BaSrAuN in Cmcm, No. 63 by r2SCAN+SOC (remark: The undoped crystal's own electrons and holes change the coefficient by 10 μV/K or more up to 10¹⁹ per cm³ at 300 K, up to 10²⁰ at 600 K and up to 10²¹ at 900 K, and the second set's often at heavier doping and lower temperature too. Those values, of which some even have their sign reversed, hang on the gap, and on giving electrons and holes the same relaxation time. r2SCAN usually makes a gap too narrow) -> Seebeck coefficient S of the undoped material at 600 K -57 uV/K, Seebeck coefficient S of the undoped material at 900 K -92 uV/K
BaC4O4 in I4/mcm, No. 140, (1 1 2) surface plane, O-terminated, with CO2 beneath, from the bulk band edges by HSE -> surface electron affinity χ 2.38 eV
Ag3SbSe4 in I-42m, No. 121, holes by r2SCAN+SOC (remark: The undoped crystal's own electrons and holes change the coefficient by 10 μV/K or more up to 10¹⁹ per cm³ at 300 K, up to 10²⁰ at 600 K and up to 10²⁰ at 900 K, and the second set's often at heavier doping and lower temperature too. Those values, of which some even have their sign reversed, hang on the gap, and on giving electrons and holes the same relaxation time. r2SCAN can close a real gap. HSE06 gives these bands a gap of 0.45 eV) -> maximum S²σ/τ at 300 K 15 ×10¹⁰ W/(m K² s), maximum S²σ/τ at 600 K 47 ×10¹⁰ W/(m K² s), maximum S²σ/τ at 900 K 71 ×10¹⁰ W/(m K² s)
Cs2SiO2(OH)2 in P-1, No. 2 by r2SCAN+SOC -> VB spin splitting 0.00 meV, valence-band spin-splitting coefficient α 0.00 eV Å, conduction-band spin splitting Δc 0.00 meV, linear spin-splitting coefficient of the conduction band 0.00 eV Å
K3Na2LiTeO6 in Cc, No. 9 by r²SCAN (remark: signs depend on the cell's orientation) -> ionic Pockels coefficient r53 -0.77 pm/V, ionic Pockels coefficient r11 -0.41 pm/V, ionic Pockels coefficient r31 -0.39 pm/V, ionic Pockels coefficient r51 0.34 pm/V, ionic Pockels coefficient r42 0.36 pm/V, ionic Pockels coefficient r21 -0.13 pm/V
Pt2Pd2Mg in Immm by HSE12 -> average volume per atom 15.2 Å^3/atom
NaSrBi in P-62m, No. 189 by r2SCAN+rVV10 -> Sr quadrupolar coupling constant CQ (absolute value) 31.4 MHz, highest nuclear quadrupole resonance frequency of strontium 5.23 MHz
TiPt2Zn2Ga in Pmc21 by r²SCAN -> per-atom electron population of the occupied Ga(4s) states 1.3, occupied Ga 4s band centre relative to EF -7.44 eV, per-atom electron population of the occupied Ga(4p) states 2.8, occupied Ga 4p band centre relative to EF -4.14 eV
Ti2Nb in P6/mmm, No. 191 by r²SCAN -> largest site-resolved magnetic moment 0.79 μB, saturation magnetization 0.00 T, abs((N_↑ − N_↓)/(N_↑ + N_↓)) at EF 0.00 %, energy advantage of parallel spin alignment over the best alternative arrangement -33 meV per magnetic atom
Ti4NbCo5 in P4/mmm, No. 123 by r²SCAN -> density of states at the Fermi level 0.60 per eV per atom
MgAu2F8 in C2/m, No. 12, -1.5% biaxial strain in the (001) plane by r2SCAN+D3(BJ) (remark: without LO-TO splitting) -> highest-frequency Γ mode without LO–TO splitting 631 1/cm
CdTiSnSe4Br2 in P3m1, No. 156 by r2SCAN+rVV10 -> ρ 5.42 g/cm3, E_hull (compound itself excluded from the hull) 39 meV atom⁻¹, atomization energy per atom 3.50 eV per atom